Calculated properties

Within HSE06, Y₂TeO₆ (space group P2₁2₁2₁) is found to have a conventional cell volume of 472.7 Å³ and a number of formula units Z of 4.

TaPd₂ (space group Immm) was studied in PET-OMAD-S (machine-learned potential), where its conventional cell volume (6 atoms) equals 91.70 Å³.

Within r²SCAN+U+rVV10, Cu(BF4)F (space group P21/c) is found to have a conventional cell volume (28 atoms) of 330.4 Å³ and a volume per atom of 11.80 Å³.

Within LDA, InGaAsSb (space group P3m1) is found to have a conventional cell volume (4 atoms) of 110.4 Å³.

NbSSe (space group P6₃mc) was studied in PBE+D3(BJ), where its conventional cell volume (6 atoms) equals 120.2 Å³ and its volume per atom equals 20.04 Å³.

Rb3TlF6 (space group P21/c) was studied in r²SCAN, where its conventional cell volume equals 412.8 Å³ and its number of atoms in the cell equals 20.

Within PET-OMat-S (machine-learned potential), CdHg₂Zn₃O₆ (space group Cm) is found to have a conventional cell volume (Z = 2) of 357.3 Å³.

La2Pt3Zn2 (space group Cmcm) was studied in r²SCAN, where its conventional cell volume (Z = 4) equals 588.0 Å³ and its volume per atom equals 21.00 Å³.

TiGeRuO₆ (space group Pc) was studied in r²SCAN, where its conventional cell volume (72 atoms) equals 727.9 Å³.

Within MACE-MPA-0 (machine-learned potential), CaBiS2Br (space group C2/m) is found to have a conventional cell volume (20 atoms) of 564.3 Å³ and a volume per atom of 28.21 Å³.

B₇NP₆ (space group I4̄m2) was studied in r²SCAN, where its conventional cell volume equals 302.1 Å³ and its number of formula units Z equals 2.

KSrRu₄As₄ (space group P4/mmm) was studied in r²SCAN, where its conventional cell volume (Z = 1) equals 207.5 Å³.

Within PET-OMAD-S (machine-learned potential), TlYTe2 (space group I4/mcm) is found to have a conventional cell volume (Z = 4) of 521.9 Å³ and a volume per atom of 32.62 Å³.

Al₂SiS (space group I4̄2d) was studied in r²SCAN, where its conventional cell volume equals 346.4 Å³, its number of atoms in the cell equals 16 and its volume per atom equals 21.65 Å³.

Pd₂CuSn (space group Fm3̄m) was studied in r²SCAN, where its conventional cell volume (16 atoms) equals 246.1 Å³.

Within MACE-MPA-0 (machine-learned potential), Ni₄Al₃In₅ (space group P4̄3m) is found to have a conventional cell volume of 220.6 Å³ and a number of formula units Z of 1.

Within PET-OMAD-S (machine-learned potential), ordered PbS₀.₅Se₀.₅ (space group P4mm) is found to have a conventional cell volume of 108.5 Å³ and a number of atoms in the cell of 4.

Within PBE, wurtzite indium(III) nitride is found to have a conventional cell volume (4 atoms) of 64.37 Å³.

Within SevenNet-l3i5 (machine-learned potential), CoAg₂NiAl₄ (space group I4mm) is found to have a conventional cell volume (16 atoms) of 222.7 Å³ and a volume per atom of 13.92 Å³.

Ba₄ScHfTa₂O₁₂ (space group R3̄m) was studied in r²SCAN, where its conventional cell volume (hexagonal axes) equals 843.6 Å³ and its number of formula units Z equals 3.

Within PET-OMAD-S (machine-learned potential), ordered Si₂.₅Ge₁.₅C (space group Cm) is found to have a conventional cell volume of 326.1 Å³, a number of atoms in the cell of 20 and a volume per atom of 16.31 Å³.

rubidium hexabromotellurate (space group I4/m) was studied in r²SCAN, where its conventional cell volume equals 644.5 Å³ and its number of atoms in the cell equals 18.

Within r²SCAN, Mg₅Rh₄Au (space group P4/mmm) is found to have a conventional cell volume of 152.2 Å³ and a number of formula units Z of 1.

strontium trisulfide (space group Aea2) was studied in SevenNet-0 (machine-learned potential) (remark: doubtful: it relaxed to a cell whose proportions differ from the given one's by over 8%), where its conventional cell volume equals 418.9 Å³, its number of formula units Z equals 4 and its volume per atom equals 26.18 Å³.